Simulation summary

When Pd$_{6}$PtBi (P4/mmm) is calculated with r²SCAN, the shear modulus G is 35.8 GPa, the elastic modulus is 100 GPa, the negative ratio of transverse to axial strain is 0.40, the density is 13.5 g cm⁻³, the B is 172 GPa and the universal anisotropy is 2.3.
We ran r²SCAN on SrMoNiP$_{2}$ (I$\bar{4}$m2) and found that its shear modulus G is 42.6 GPa, its elastic modulus is 110 GPa, its negative ratio of transverse to axial strain is 0.29, its density is 5.44 g cm⁻³, its B is 82.8 GPa and its universal anisotropy is 1.3.
We ran r²SCAN+rVV10 on CaSnSeS (Pmm2) and found that its shear modulus G is 28.2 GPa, its elastic modulus is 70.9 GPa, its negative ratio of transverse to axial strain is 0.26, its density is 4.43 g cm⁻³, its B is 48.3 GPa and its universal anisotropy is 1.4.
We ran r²SCAN+rVV10 on thallium(I) selenide (P$\bar{3}$m1) and found that its shear modulus G is 11 GPa and its elastic modulus is 28 GPa.
We ran r²SCAN on MgHf (P4/nmm) and found that its shear modulus G is 39.8 GPa, its elastic modulus is 99.0 GPa, its negative ratio of transverse to axial strain is 0.24, its density is 7.49 g cm⁻³, its B is 64.3 GPa and its universal anisotropy is 3.6.
We ran r²SCAN+rVV10 on BiIn$_{2}$AlS$_{6}$ (C2/c) and found that its shear modulus G is 12.4 GPa, its elastic modulus is 33.4 GPa, its negative ratio of transverse to axial strain is 0.35, its density is 4.37 g cm⁻³, its B is 36.1 GPa and its universal anisotropy is 2.6.
When CaMg$_{11}$Al (C2/m) is calculated with r²SCAN, the shear modulus G is 26.8 GPa, the elastic modulus is 65.4 GPa, the negative ratio of transverse to axial strain is 0.22, the density is 1.81 g cm⁻³, the B is 39.2 GPa and the universal anisotropy is 0.14.
We ran r²SCAN on Li2CuO2 (Immm) and found that its shear modulus G is 50.2 GPa, its elastic modulus is 129 GPa, its negative ratio of transverse to axial strain is 0.29, its density is 3.75 g cm⁻³, its B is 95.2 GPa and its universal anisotropy is 1.8. Measurements on it find a density of 3.68 g/cm³ (single crystal, X-ray diffraction).
We ran r²SCAN on Fe$_{7}$Co$_{12}$Si$_{5}$ (C2/m) and found that its shear modulus G is 123 GPa and its elastic modulus is 310 GPa.
We ran r²SCAN on Gd$_{3}$GeO$_{5}$N (Cmc2$_{1}$) and found that its shear modulus G is 65 GPa and its elastic modulus is 170 GPa.
When Rb2MgZn2Si2H12 (R-3m) is calculated with r²SCAN, the shear modulus G is 6 GPa and the elastic modulus is 15 GPa.
When Bi$_{2}$GaAlO$_{6}$ (P2$_{1}$/c) is calculated with r²SCAN, the shear modulus G is 89.1 GPa, the elastic modulus is 231 GPa, the negative ratio of transverse to axial strain is 0.30, the density is 9.02 g cm⁻³, the B is 187 GPa and the universal anisotropy is 0.31.